First-principles data

| crystal | space group | case | functional | result |
|---|---|---|---|---|
| Bi₂Si₂O₇ | C2/m | +1% (001) biaxial strain | mBJ | theoretical smallest direct gap 3.463 eV |
| ThOSe(001)/BaSnO₃(100) heterointerface | - | - | r2SCAN+rVV10 with HSE06 band edges | valence offset (film less substrate) -0.268 eV; conduction offset (film less substrate) -1.54 eV |
| Ca₂IrAgC | P4/mmm | - | r²SCAN | resistivity times mean free path along worst axis 53.1 ×10⁻¹⁶ Ω m² |
| NaEuIrH₆ | F-43m | - | time-dependent r2SCAN | main peak of electron energy loss by TDDFT 16.2 eV |
| Ca₂Sc₄Sb₃O₂ | I4/mmm | - | r²SCAN | mean Bader basin volume (Ca) 14.3 Å³; mean Bader basin volume (Sc) 11.7 Å³; mean Bader basin volume (Sb) 43.3 Å³; mean Bader basin volume (O) 14.7 Å³ |
| Ba₃In(BO₃)₃ | R-3 | - | r²SCAN | electronic permittivity 3.24; ionic permittivity 7.25; refractive index 1.80; birefringence 0.017; reflectance below the gap 0.082; electronic polarisability 22.6 Å³ per formula unit |
| LaNdIn₂O₂ | Imma | - | r²SCAN | formation energy -2.26 eV/atom |
| chalcopyrite zinc silicon phosphide | - | P antisite on the Zn site | HSE | transition level above valence band (+3/+2) 0.20 eV; transition level below conduction band (+3/+2) 1.79 eV; transition level above valence band (+2/+1) 0.57 eV; transition level below conduction band (+2/+1) 1.42 eV; transition level above valence band (+1/0) 1.36 eV; transition level below conduction band (+1/0) 0.63 eV |